Computed values

AlPd2MgSr2 [Ibam, #72] by r2SCAN → ρλ figure of merit along the worst transport axis 45.6 ×10⁻¹⁶ Ω m²
Ba2CaBi2 [Cmc21], at 600 K by r2SCAN+rVV10 → lattice thermal conductivity (kL) 0.54 W/(m K), lattice thermal conductivity κl in the absence of isotopic disorder 0.54 W/(m K), κ_lat (grain size 100 nm) 0.45 W/(m K), phonon thermal diffusivity 0.57 mm²/s, isochoric heat capacity per unit volume 0.95 MJ/(m³ K), heat-capacity-weighted phonon–phonon linewidth in per cent of frequency 3.7
C13H13CuN3O3 [P21, #4] by r2SCAN+rVV10 → 44 component of the elastic stiffness tensor in Voigt notation 6.1 GPa, 55 component of the elastic stiffness tensor in Voigt notation 5.7 GPa, 66 component of the elastic stiffness tensor in Voigt notation 5.6 GPa, 15 component of the elastic stiffness tensor in Voigt notation -3.0 GPa, 25 component of the elastic stiffness tensor in Voigt notation 1.1 GPa, 35 component of the elastic stiffness tensor in Voigt notation -7.5 GPa
Cs6Br5 [C2/m, #12] by r2SCAN+rVV10 → average partial charge on cesium by Bader partitioning 0.77 e, average partial charge on bromine by Bader partitioning -0.85 e
HfSnSiGeO7 [P1, #1] by r2SCAN → wavenumber of the lowest-lying optical phonon at the Brillouin zone centre (negative if imaginary) 67.26 1/cm, relative permittivity εr (electronic contribution, averaged over directions) 3.961, long-wavelength refractive index n∞ averaged over polarisation directions 1.990
UFeAs2 [P4/nmm] by PBEsol → cell volume per atom 16.6 Å³/atom
Pb3Sn3S4Se2 [P3m1], +2% uniaxial strain along [0001], other dimensions held by PBEsol → wavenumber of the lowest-lying optical phonon at the Brillouin zone centre (negative if imaginary) 26.85 1/cm
cubic zirconium oxysulfide, N replacing O by HSE06 → (0/-) level relative to the valence band maximum 0.76 eV, (0/-) level's depth below the conduction band minimum 2.78 eV
Hf0.619Cr0.381Se2 [P-3m1], random alloy by r2SCAN+rVV10 → ΔEf -1.18 eV per atom
Zn3CuO3 [P3m1, #156] by r2SCAN → ΔEf -1.17 eV per atom
Y7Cu16TaO32 [C2] by r2SCAN+U → rigidity modulus 74 GPa, Young's modulus 195 GPa
NbFeAs [P-62m] by LDA (remark: not the ground state) → elastic stiffness constant C13 200.1 GPa, elastic stiffness constant C33 338.4 GPa, elastic stiffness constant C44 110.6 GPa, largest atomic spin magnetic moment 0.372 μ_B, MCA energy (positive for easy-axis anisotropy) -0.011 meV per atom, Ku -0.132 MJ/m³
InCrSc2C [P4/mmm, #123] by r2SCAN → nearest-neighbour Cr–C distance 2.06 Å, nearest-neighbour Sc–C distance 2.27 Å, nearest-neighbour Sc–In distance 3.07 Å
BaGdCuSe3 [Cmcm] by r2SCAN+rVV10 → a-axis electron effective mass 0.38 m_e, electron m* (∥ b) 0.83 m_e, me*[001] 0.94 m_e
Ti4CaO9 [P4/n, #85] by r2SCAN → F_vib(50 K) 74 meV per atom, F_vib(100 K) 73 meV per atom, F_vib(200 K) 65 meV per atom, F_vib(298 K) 50 meV per atom, F_vib(600 K) -29 meV per atom, F_vib(1000 K) -189 meV per atom
TlAgScBr6 [C2] by r2SCAN+rVV10 → ΔEf -1.15 eV per atom
Mn2Rb3Cl7 [I4/mmm, #139], neutral Mn monovacancy, under manganese-rich conditions by r2SCAN+U+rVV10 → ΔM_tot 3 μ_B
Gd2CaB10O19 [C2, #5] by r2SCAN shifted to the HSE06 gap → direct optical absorption onset E_onset at 1 μm⁻¹ 7.34 eV, calculated absorption onset energy minus bandgap 0.07 eV, direct optical absorption onset E_onset at 10 μm⁻¹ 9.40 eV, direct absorption coefficient at 589 nm 0.00 per μm, photovoltaic efficiency limit of a 0.5 μm film from direct optical transitions 0.0 %
calcium selenogallate [Fddd, #70] by r2SCAN → CBM effective mass 0.61 m_e
Ti2Zr4O3 [C2/m, #12] by PBEsol → longitudinal wave speed cL in a polycrystal 6.779 km s⁻¹, transverse sound velocity vt of the polycrystalline aggregate 3.740 km s⁻¹, Debye temperature ΘD from the average sound velocity 508.6 K
ordered ZnSe0.75S0.25 [P-43m, #215], S self-interstitial by r2SCAN with HSE06 band edges → E_ZPL (electron capture, initial charge +1) 1.93 eV, mean phonon energy Eph for capture of an electron by the +1 charge state 37 meV
Ag3LiSc4 [P4/mmm, #123] by HSE06 → density of states N(E) averaged over approximately EF ± 0.2 eV 0.656 states/eV per atom
2H-molybdenum disulfide [P63/mmc, #194], Cl replacing S, at the defect's most favorable μ limit by r2SCAN+rVV10 with HSE06 band edges (remark: further charges may be stable; The perfect crystal gains by a distortion that a defect or a carrier set off in another calculation, so it is probably unstable at 0 K, and these numbers are for the undistorted form) → defect formation energy of the +1 charge state for EF at the valence band edge 0.52 eV, defect formation energy of the -1 charge state for EF at the valence band edge 2.99 eV
Sn6SiC [P3m1, #156] by r2SCAN → ΔEf 0.50 eV per atom
monosodium phosphoramidate [P63, #173], n-type conduction by HSE06+SOC → maximum S²σ/τ at 300 K 3.0 ×10¹⁰ W/(m K² s), maximum S²σ/τ at 600 K 8.3 ×10¹⁰ W/(m K² s), maximum S²σ/τ at 900 K 15 ×10¹⁰ W/(m K² s)
AlLa3O6 [Cmc21, #36] by r2SCAN, at 300 K with vibrations → V(300 K) from r2SCAN with phonon contributions 15.73 Å³/atom
bcc rubidium by r2SCAN → interband imaginary permittivity ε″ at 0.5 eV 0.00, interband imaginary permittivity ε″ at 0.75 eV 0.02, interband imaginary permittivity ε″ at 1 eV 0.12, interband imaginary permittivity ε″ at 1.25 eV 0.26, interband imaginary permittivity ε″ at 1.5 eV 0.31, interband imaginary permittivity ε″ at 2 eV 0.24
Zn2HfCl8 [C2/m] by HSE06 → calculated band-gap energy 4.81 eV
Fe4Mo [I4/m, #87] by PBEsol+SOC → density of states N(E) averaged over approximately EF ± 0.2 eV 0.707 states/eV per atom, largest atomic spin magnetic moment 2.219 μ_B, largest magnitude of the atomic orbital moment μL 0.057 μ_B
Mn2NbHf [I4/mmm, #139] by r2SCAN → 11 component of the elastic stiffness tensor in Voigt notation 187 GPa, 12 component of the elastic stiffness tensor in Voigt notation 100 GPa, 13 component of the elastic stiffness tensor in Voigt notation 82.4 GPa, 33 component of the elastic stiffness tensor in Voigt notation 157 GPa, 44 component of the elastic stiffness tensor in Voigt notation 95.0 GPa, 66 component of the elastic stiffness tensor in Voigt notation 96.8 GPa
NpPb2K3S6 [C2/m, #12] by r2SCAN+rVV10 → cell volume per atom 27.2 Å³/atom
ScSiSe3 [R-3, #148], Sb replacing Se by HSE06 (remark: further charges may be stable) → (3+/+) level relative to the valence band maximum 0.47 eV, (3+/+) level's depth below the conduction band minimum 1.57 eV, (+/0) level relative to the valence band maximum 0.79 eV, (+/0) level's depth below the conduction band minimum 1.25 eV, (0/-) level relative to the valence band maximum 1.33 eV, (0/-) level's depth below the conduction band minimum 0.71 eV